VNaCsSe₃ (Cmcm); r2SCAN+rVV10; binding energy averaged over all Na atoms in the crystal: 2.18 eV atom⁻¹; volume change upon sodium uptake relative to the sodium-free structure: 17.4 %; average open-circuit voltage (OCV) for full sodium removal: 2.18 V; energy above the convex hull of competing phases for the host emptied of all sodium: 68 meV/atom; E_hull after complete Na extraction: 68 meV/atom